Within optB88-vdW, MgZr2Rh3 in P4/mmm is found to have a calculated energy gap of 0.0 eV.
Within r²SCAN, LiSr2GeH in P21/m is found to have an energy separation between the two highest valence bands of 0.08 eV.
Rh3Zn4 in #148 was studied in r²SCAN, where its ε2 at 3 eV excluding the intraband (Drude) term equals 11 and its ε2 at 5 eV excluding the intraband (Drude) term equals 7.3.
Within HSE03, Sn2CuIn in P4/mmm (remark: without LO-TO splitting) is found to have a highest-frequency Γ mode without LO–TO splitting of 132 cm⁻¹.